First-principles data

| crystal | space group | case | measured | theory | remark | electron effective mass m* [m_0] |
|---|---|---|---|---|---|---|
| K<sub>2</sub>LiAgTe<sub>2</sub> | No. 72 | - | - | r2SCAN+rVV10 | - | 0.24 |
| K3YPu2Te6 | C2/m | - | - | r2SCAN+rVV10 | - | 18.00 |
| GaCrF<sub>5</sub> | No. 15 | - | - | r2SCAN+U | - | 1.50 |
| HfTiO4 | P4/nmm | - | - | r2SCAN | - | 1.38 |
| SrAsH | R3m | -0.75% biaxial strain in the (0001) plane | - | PBEsol | - | 0.34 |
| RaBi2O6 | P-31m | - | - | LDA | - | 0.37 |
| RbK3Zn2Pb2 | Pm | - | - | r2SCAN | - | 0.65 |
| C14H13BrClN3O3 | P-1 | - | - | r2SCAN+rVV10 | - | 6.60 |
| Cs<sub>2</sub>GeCl<sub>4</sub> | No. 139 | - | - | r2SCAN+rVV10 | - | 0.33 |
| RbPaOCl<sub>4</sub> | No. 12 | - | - | r2SCAN+rVV10 | - | 39.00 |
| C48H20Cl4 | P-1 | - | - | r2SCAN+rVV10 | - | 13.00 |
| Cs<sub>3</sub>Rh<sub>2</sub>H<sub>9</sub> | No. 194 | - | - | r2SCAN | - | 1.80 |
| face-centered cubic argon | - | at p = 1.5 GPa | Ar (solid, Fm-3m) at ambient pressure: electron mass = 0.45 m_e (from Wannier series of methyl iodide impurity, impurity absorption spectra) | r2SCAN+D3(BJ) | - | 0.51 |
| MnCmO4 | I41/amd | - | - | r2SCAN+U | - | 4.10 |
| scheelite-type potassium pertechnetate | - | +1.6% (001) biaxial strain | - | PBEsol | - | 2.61 |
| cesium hexafluorohafnate | No. 225 | - | - | LDA | - | 0.47 |
| RbBaPuO<sub>4</sub> | No. 107 | - | - | r2SCAN | - | 9.00 |
| mercury selenide | No. 154 | +2.4% [1-100] uniaxial strain, lateral dimensions fixed | unstrained HgSe (F-43m): electron mass = 0.03 m_e (density-of-states) | r2SCAN | doubtful: two programs disagree under PBEsol | 0.61 |
| Y<sub>2</sub>In<sub>2</sub>GaN<sub>5</sub> | No. 166 | - | - | MS-PBEl | - | 0.14 |
| Na<sub>3</sub>Ca<sub>3</sub>ReO<sub>8</sub> | No. 166 | - | - | r2SCAN | - | 4.10 |
| Ga<sub>2</sub>Al<sub>3</sub>P<sub>5</sub> | No. 160 | - | - | LDA | - | 0.34 |
| BaLaO<sub>6</sub>I | No. 149 | at the lattice parameters of BaLuO<sub>6</sub>I | - | r2SCAN | - | 0.62 |
| K<sub>2</sub>Au<sub>2</sub>SnS<sub>4</sub> | No. 2 | - | - | r2SCAN+rVV10 | - | 0.52 |
| RaV<sub>2</sub>F<sub>6</sub> | No. 162 | - | - | r2SCAN+U | - | 0.53 |
| C10H9BrN2O3 | P-1 | - | - | r2SCAN+rVV10 | - | 6.90 |
| CsKNpS<sub>3</sub> | No. 15 | - | - | r2SCAN+rVV10 | - | 9.40 |
| Cs<sub>3</sub>ScV<sub>2</sub>O<sub>8</sub> | No. 164 | - | - | r2SCAN | - | 1.50 |
| beryllium telluride | No. 216 | - | - | r2SCAN | - | 0.38 |
| Ba2SrLa3N3O3 | Cm | - | - | r2SCAN+D3(BJ) | doubtful | 0.72 |
| LaCeAg<sub>2</sub>O<sub>2</sub>Se<sub>2</sub> | No. 99 | - | - | r2SCAN | - | 0.32 |
| Ba2NiF6 | Cmce | - | - | r2SCAN+U | - | 7.50 |
| Cs<sub>2</sub>BeHfS<sub>4</sub> | No. 70 | - | - | r2SCAN+rVV10 | - | 0.90 |